Computed values

r²SCAN run on rhombohedral Na2TaNbO6 in R3, No. 146 finished: unit cell volume (hexagonal axes, 30 atoms) = 384.3 Å³, volume per atom = 12.81 Å³
SevenNet-0 (machine-learned potential) run on rhombohedral Hf2AlN in R-3m, No. 166 finished: volume of the conventional unit cell (hexagonal axes) = 191.1 Å³, number of atoms in the cell = 12